## Ba2 Pb1 Si1 Zn2 (Amm2)
SevenNet-l3i5 (machine-learned potential) results
unit cell volume (Z = 2): 371.0 Å³

## O2 Te1 Y2 (I4/mmm)
LAK results
cell volume (Z = 2): 198.3 Å³

## Br1 H1 (Fm-3m)
DFT-LDA results
unit-cell volume: 106.8 Å³
number of atoms in the cell: 8

## Fe1 Tc3 Th2 (C2/m)
DFT (r2SCAN) results
unit cell volume: 456.0 Å³
number of formula units Z: 4

## Fe3 Ni7 Pd1 Pt1 (Pmmm)
DFT (r2SCAN) results
cell volume V (Z = 1): 141.1 Å³

## La1 Mo3 O48 U1 Y23 (P1)
DFT (r2SCAN) results
cell volume: 1043 Å³
number of formula units Z: 1
volume per atom: 13.73 Å³

## Br1 Cl7 Sr4 (Pm)
DFT (PBEsol) results
unit-cell volume: 359.9 Å³
number of formula units Z: 1

## LiMgScIrO6 (R3)
DFT (r2SCAN) results
volume of the conventional unit cell (hexagonal axes): 318.6 Å³
number of atoms in the cell: 30

## Cr1 Se1 Te1 (P3m1)
rVV10 results
unit cell volume: 71.57 Å³
number of atoms in the cell: 3

## β-TeI
rev-vdW-DF2 results
unit cell volume: 615.0 Å³
number of formula units Z: 8

## MoAlGe (I4mm)
MS-B86bl results
unit cell volume (6 atoms): 90.55 Å³
volume per atom: 15.09 Å³

## K5Na3O4 (P-42m)
hybrid DFT (HSE06) results
unit cell volume: 225.5 Å³
number of atoms in the cell: 12

## Fe5 Ga1 V4 (P4/mmm)
DFT (PBEsol) results
cell volume: 114.1 Å³
number of formula units Z: 1

## As1 Be1 Na1 (P4/nmm)
DFT (PBEsol) results
conventional cell volume: 102.8 Å³
number of atoms in the cell: 6

## Pt1 Se1 (P6_3/mmc)
GFN1-xTB (tight binding) results
volume of the unit cell (4 atoms): 79.12 Å³

## PbTe (Pm-3m)
r²SCAN+rVV10 results
unit-cell volume: 62.10 Å³
number of atoms in the cell: 2
volume per atom: 31.05 Å³